Task: estimate the r2SCAN meta-GGA result for a dilute W solute in tetragonal pentamolybdenum trisilicide (remark: it replaces Mo).
Answer: solution energy referenced to the solute chemical potential at saturation 0.03 eV and ΔV 0.4 Å³ per solute atom

Q: What does r2SCAN meta-GGA give for a dilute Ga solute in pyrite-type SiP2 (Pa-3) (remark: it replaces Si)?
A: The solution energy referenced to the solute chemical potential at saturation is 0.82 eV and the ΔV is 5.8 Å³ per solute atom.

Task: estimate the r2SCAN meta-GGA result for a dilute Cu solute in rock-salt columbium carbide (Fm-3m) (remark: it replaces C).
Answer: solution energy referenced to the solute chemical potential at saturation 2.64 eV, ΔV 8.4 Å³ per solute atom and strongest solute–vacancy binding energy among neighboring sites -0.25 eV

Q: What does r2SCAN meta-GGA give for a dilute Cu solute in Zr6RhTe2 (P-62m) (remark: it replaces Rh)?
A: The solution energy referenced to the solute chemical potential at saturation is -0.02 eV and the ΔV is -1.9 Å³ per solute atom.